Computed values

formula, symmetry, theory, volume of the conventional unit cell [Å³], number of atoms in the cell, volume per atom [Å³]
Hf3Na4Se14, No. 15, r²SCAN+rVV10, 2237, 84, 26.63